Simulation summary

GaPd$_4$Ba$_2$Ge$_3$ (P$\bar{4}$m2) | DFT (r2SCAN) | Ba 5p orbital occupancy per atom 5.9 | occupied Ba 5p band centre relative to E$_F$ -13.27 eV | Pd 4d orbital occupancy per atom 9.3 | occupied Pd 4d band centre relative to E$_F$ -3.32 eV | Ga 4s orbital occupancy per atom 1.4 | occupied Ga 4s band centre relative to E$_F$ -6.03 eV
CdTl$_2$CsF$_5$ (Immm) | DFT (r2SCAN) | Cs 5p orbital occupancy per atom 5.9 | centroid of the occupied Cs 5p PDOS (E$_{VBM}$ = 0) -6.36 eV | Tl 6s orbital occupancy per atom 1.8 | centroid of the occupied Tl 6s PDOS (E$_{VBM}$ = 0) -2.45 eV | Tl 6p orbital occupancy per atom 0.5 | centroid of the occupied Tl 6p PDOS (E$_{VBM}$ = 0) -2.96 eV
SnRb$_4$O$_3$ (Cc) | r2SCAN+rVV10 | O 2p orbital occupancy per atom 5.2 | centroid of the occupied O 2p PDOS (E$_{VBM}$ = 0) -1.81 eV
Sr2Co(SeO3)2Cl2 (P21/c) | r2SCAN+U | Co 3d orbital occupancy per atom 7.2 | centroid of the occupied Co 3d PDOS (E$_{VBM}$ = 0) -2.35 eV | Se 4p orbital occupancy per atom 2.1 | centroid of the occupied Se 4p PDOS (E$_{VBM}$ = 0) -5.05 eV | Cl 3p orbital occupancy per atom 5.7 | centroid of the occupied Cl 3p PDOS (E$_{VBM}$ = 0) -1.60 eV
Zr$_{10}$Si$_7$ (P$\bar{3}$1m) | DFT (r2SCAN) | Zr 4d orbital occupancy per atom 3.1 | occupied Zr 4d band centre relative to E$_F$ -1.83 eV | Si 3p orbital occupancy per atom 3.0 | occupied Si 3p band centre relative to E$_F$ -2.56 eV
C8H10KNO6S (P-1) | r2SCAN+rVV10 | K 3p orbital occupancy per atom 6.0 | centroid of the occupied K 3p PDOS (E$_{VBM}$ = 0) -11.72 eV | C 2p orbital occupancy per atom 2.7 | centroid of the occupied C 2p PDOS (E$_{VBM}$ = 0) -4.90 eV | O 2p orbital occupancy per atom 4.8 | centroid of the occupied O 2p PDOS (E$_{VBM}$ = 0) -3.86 eV
La2OSe2 (Ibam) | DFT (r2SCAN) | La 5d orbital occupancy per atom 1.5 | centroid of the occupied La 5d PDOS (E$_{VBM}$ = 0) -2.74 eV | La 4f orbital occupancy per atom 0.2 | centroid of the occupied La 4f PDOS (E$_{VBM}$ = 0) -1.76 eV | O 2p orbital occupancy per atom 4.7 | centroid of the occupied O 2p PDOS (E$_{VBM}$ = 0) -3.14 eV
Pt$_2$PaLi$_2$ (R$\bar{3}$m) | DFT (r2SCAN) | Pa 6d orbital occupancy per atom 3.1 | occupied Pa 6d band centre relative to E$_F$ -3.14 eV | Pa 5f orbital occupancy per atom 1.6 | occupied Pa 5f band centre relative to E$_F$ -1.84 eV | Pt 5d orbital occupancy per atom 8.9 | occupied Pt 5d band centre relative to E$_F$ -3.94 eV
ZnPtSr$_2$ (P2$_1$/m) | DFT (r2SCAN) | Pt 5d orbital occupancy per atom 9.5 | occupied Pt 5d band centre relative to E$_F$ -3.00 eV | Zn 3d orbital occupancy per atom 10 | occupied Zn 3d band centre relative to E$_F$ -7.48 eV
PbYCuSe2S (Cmcm) | DFT (r2SCAN) | Se 4p orbital occupancy per atom 4.7 | centroid of the occupied Se 4p PDOS (E$_{VBM}$ = 0) -2.47 eV | S 3p orbital occupancy per atom 4.8 | centroid of the occupied S 3p PDOS (E$_{VBM}$ = 0) -3.22 eV
Sr2Pt4Ge3Bi (P-4m2) | DFT (r2SCAN) | Pt 5d orbital occupancy per atom 9.1 | occupied Pt 5d band centre relative to E$_F$ -3.55 eV | Ge 4s orbital occupancy per atom 1.6 | occupied Ge 4s band centre relative to E$_F$ -8.94 eV | Ge 4p orbital occupancy per atom 3.0 | occupied Ge 4p band centre relative to E$_F$ -3.71 eV
Cm(IO3)3 (P21/c) | DFT (r2SCAN) | O 2p orbital occupancy per atom 4.9 | centroid of the occupied O 2p PDOS (E$_{VBM}$ = 0) -2.53 eV
Hf6MoIn5 (Cmmm) | DFT (r2SCAN) | Hf 5d orbital occupancy per atom 3.1 | occupied Hf 5d band centre relative to E$_F$ -1.84 eV | Mo 4d orbital occupancy per atom 5.3 | occupied Mo 4d band centre relative to E$_F$ -1.68 eV | In 5s orbital occupancy per atom 1.0 | occupied In 5s band centre relative to E$_F$ -6.37 eV
Cr$_5$V$_5$Ge$_6$ (Cm) | DFT (r2SCAN) | Ge 4p orbital occupancy per atom 3.1 | occupied Ge 4p band centre relative to E$_F$ -3.93 eV
FrCm(SeO$_4$)$_2$ (P$\bar{3}$) | DFT (r2SCAN) | Cm 6d orbital occupancy per atom 1.1 | center of gravity of occupied Cm 6d states relative to the valence band edge E$_v$ -3.78 eV | Cm 5f orbital occupancy per atom 7.1 | center of gravity of occupied Cm 5f states relative to the valence band edge E$_v$ -0.59 eV | Se 4p orbital occupancy per atom 1.4 | centroid of the occupied Se 4p PDOS (E$_{VBM}$ = 0) -5.75 eV
PbCo$_6$Y$_{12}$ (Im$\bar{3}$) | DFT (r2SCAN) | Y 4d orbital occupancy per atom 2.1 | occupied Y 4d band centre relative to E$_F$ -1.48 eV | Co 3d orbital occupancy per atom 7.9 | occupied Co 3d band centre relative to E$_F$ -1.77 eV | Pb 6s orbital occupancy per atom 1.5 | occupied Pb 6s band centre relative to E$_F$ -8.79 eV